First-principles data

According to r2SCAN, Pt2Ga3 (P-3m1) has a conventional cell volume (Z = 1) of 81.90 Å³.
According to r2SCAN, KBaScF6 (P3) has a conventional cell volume (9 atoms) of 135.1 Å³ and a volume per atom of 15.01 Å³.
At the r2SCAN level, Cs4H3Br (Pmmm) shows a conventional cell volume (8 atoms) of 306.2 Å³.
According to MACE-MPA-0+D3(BJ) (machine-learned potential), BiInS3 (Cmc21) has a conventional cell volume of 533.5 Å³ and a number of atoms in the cell of 20.
According to r2SCAN, Mn3Fe5 (Cmmm) has a conventional cell volume (Z = 2) of 197.4 Å³ and a volume per atom of 12.34 Å³.
At the PBE level, ordered Hf0.5Ti0.5O2 (P2_1/m) shows a conventional cell volume (12 atoms) of 131.6 Å³.
At the PET-MAD-S 1.6 (machine-learned potential) level, In2GaAsPSb (Cm) shows a conventional cell volume of 329.3 Å³, a number of formula units Z of 2 and a volume per atom of 27.44 Å³.
According to PBE, wurtzite AlAs (P6_3mc) has a conventional cell volume (4 atoms) of 94.17 Å³.